Computed values

With DFT (r2SCAN), we obtain for HgNaAsO$_{4}$(100) surface [Cmcm, #63] a surface IP of 6.41 eV.